First-principles data

With r²SCAN+D4+SOC, we obtain for CuAsTe3 (110) [Cmc21] (12.4 Å slab) a VBM depth below vacuum of 4.45 eV.